Within r2SCAN+D3(BJ), RuS2 (Pnnm) is found to have a volume of the unit cell (6 atoms) of 91.07 Å³ and a volume per atom of 15.18 Å³.

GaBP2 (R3m, #160) was studied in PET-OMAD-S (machine-learned potential), where its unit-cell volume (hexagonal axes, 12 atoms) equals 186.6 Å³.

Within HSE06, LiTbO2 (lithium terbium oxide) (Pnma, #62) is found to have a unit-cell volume (Z = 4) of 200.8 Å³.

Within SevenNet-l3i5+D3(BJ) (machine-learned potential), RbNa2LaI6 (rubidium sodium lanthanum iodide) (R3, #146) is found to have a conventional cell volume (hexagonal axes) of 1272 Å³ and a number of atoms in the cell of 30.

PbGe2SiS5 (Cm, #8) was studied in MACE-MPA-0 (machine-learned potential), where its cell volume equals 411.5 Å³ and its number of atoms in the cell equals 18.

TiO2 (P63/mmc) was studied in r2SCAN, where its unit cell volume equals 292.2 Å³ and its number of atoms in the cell equals 12.

Within PET-MAD-S 1.6 (machine-learned potential), intermetallic Ba2SrPd (Immm, #71) is found to have a conventional cell volume (Z = 2) of 381.0 Å³.

La (Im-3m, #229) was studied in PET-OMat-S (machine-learned potential), where its volume of the conventional unit cell (2 atoms) equals 77.06 Å³.